formula	symmetry	case	theory	result	measured
ordered Si0.125Ge0.875	P-43m, cubic	-	DFT (PBE)	orientation-averaged linear thermal expansion coefficient αL(300 K) 6.691 ppm/K; Grüneisen parameter at 300 K 0.781; constant-pressure heat capacity (Cp) at 300 K 22.99 J/(mol K); standard entropy at 298.15 K 31.18 J/(mol K)	-
α-cristobalite SiO2	P41212, tetragonal	pressurized to 3 GPa	DFT (PBEsol)	frequency of the lowest Γ-point optical mode (negative values denote imaginary frequencies) 79.42 cm⁻¹; orientation-averaged linear thermal expansion coefficient αL(300 K) 13.89 ppm/K; Grüneisen parameter at 300 K 0.552; constant-pressure heat capacity (Cp) at 300 K 44.73 J/(mol K); standard entropy at 298.15 K 43.02 J/(mol K)	SiO2 (α) at ambient pressure: Grüneisen parameter 0.7; SiO2 (α-cristobalite, P41212) at ambient pressure: linear thermal expansion coefficient 12.5 10⁻⁶/K (293 to 373 K), heat capacity 44.2 J/(mol K); SiO2 (β-cristobalite, P41212) at ambient pressure: standard entropy 10.19 cal/(mol K) (298 K, low-temperature form, below 523 K)